* rhombohedral potassium iodate: B3LYP unit cell volume (hexagonal axes) 291.8 Å³, number of formula units Z 3, volume per atom 19.45 Å³
* SnSi3O8 (Pmmm): MACE-MPA-0 (machine-learned potential) cell volume 110.7 Å³, number of formula units Z 1
* trigonal Cr4Mo2V3 (P-3m1): r²SCAN conventional cell volume (Z = 1) 115.9 Å³
* hexagonal Sn2MnHf6 (P-62m): r²SCAN volume of the unit cell 190.0 Å³, number of formula units Z 1, volume per atom 21.11 Å³
* germanium-I: GFN1-xTB (tight binding) cell volume 195.1 Å³, number of atoms in the cell 8
* Mo6Cr7 (R-3m): SevenNet-0 (machine-learned potential) volume of the conventional unit cell (hexagonal axes, 39 atoms) 535.1 Å³
* trigonal W2NaRb3O8 (P-3m1): r²SCAN cell volume V 258.7 Å³, number of formula units Z 1, volume per atom 18.48 Å³
* tetragonal ZnHg2PbTe4 (P-4m2): r²SCAN unit cell volume 290.8 Å³, number of formula units Z 1
* trigonal Ti3CoS6 (P-31c): r²SCAN cell volume V (Z = 2) 343.2 Å³
* trigonal Ge2Ga2S5 (P-3m1): rev-vdW-DF2 unit cell volume 173.5 Å³, number of formula units Z 1, volume per atom 19.28 Å³
* orthorhombic tellurium(IV) oxide (Pmc2_1): r2SCAN+rVV10 unit cell volume (12 atoms) 180.6 Å³
* orthorhombic PbBaAsCl (Pmm2): BEEF-vdW cell volume (Z = 1) 139.3 Å³